r2SCAN with HSE06 band edges predicts that VPt2 on Cd2SeTe(001) (remark: this method failed its lab check) has an n-SBH of 0.25 eV and a p-SBH of 0.84 eV. r2SCAN with HSE06 band edges gives a Ti/6H-SiC (0001) Schottky contact (remark: this method failed its lab check) an n-SBH of 0.95 eV and a p-SBH of 1.96 eV. Measurements on Ti on SiC (6H) find a Schottky barrier for electrons of 1 eV ((000-1) face, n-type, C-face, as-deposited contact) and a Schottky barrier for holes of 2.04 eV ((0001) face, p-type, not corrected for image-force lowering, internal photoemission yield). r2SCAN+rVV10 with HSE06 band edges gives I4/mcm Mo5Si3(110) on Fd-3m C(110) (remark: this method failed a lab check: a barrier's change between two metals on one substrate) an n-SBH of 4.20 eV and a p-SBH of 1.10 eV. r2SCAN with HSE06 band edges gives a Zr/AlN (0001) Schottky contact (remark: this method failed its lab check) an n-SBH of 3.17 eV and a p-SBH of 2.44 eV. r2SCAN+rVV10 with HSE06 band edges predicts that a film of Pm3̄m LaSn₃ (110) on Pnma P₂O₅ (100) (remark: this method failed a lab check: a barrier's change between two metals on one substrate) has an n-SBH of 0.56 eV and a p-SBH of 7.05 eV. r2SCAN+rVV10 with HSE06 band edges gives a film of P6₃/mmc Cr₂AlC (101̄0) on C2/c Ba₂ZnO₃ (010) (remark: this method failed a lab check: a barrier's change between two metals on one substrate) an n-SBH of 1.44 eV and a p-SBH of 3.03 eV. r2SCAN+rVV10 with HSE06 band edges gives a film of Pm3̄m HoMg (111) on P6₃/mmc InSe (0001) (remark: this method failed a lab check: a barrier's change between two metals on one substrate; 4f levels left out) an n-SBH of 0.79 eV and a p-SBH of 0.33 eV. r2SCAN+rVV10 with HSE06 band edges gives a film of I4/mcm Pt₃Ge (101) on R3̄ NaBiO₃ (0001) (remark: this method failed a lab check: a barrier's change between two metals on one substrate) an n-SBH of -0.362 eV and a p-SBH of 3.00 eV. r2SCAN with HSE06 band edges gives a NbPtSi/Si (100) Schottky contact (remark: this method failed its lab check) an n-SBH of 0.78 eV and a p-SBH of 0.34 eV. r2SCAN with HSE06 band edges gives a CaSi₂/AlGaN₂ (0001) Schottky contact (remark: this method failed its lab check) an n-SBH of 1.45 eV and a p-SBH of 2.73 eV. r2SCAN+rVV10 with HSE06 band edges predicts that ML MoSi₂N₄ contacted by NbS₂ (remark: this method failed a lab check: a barrier's change between two contacts, against spectra) has an n-SBH of 1.97 eV and a p-SBH of 0.404 eV. r2SCAN+rVV10 with HSE06 band edges predicts that P63/mcm Zr5Al3C(10-10) on P42/mnm TiO2(100) (remark: this method failed a lab check: a barrier's change between two metals on one substrate) has an n-SBH of 0.47 eV and a p-SBH of 2.91 eV.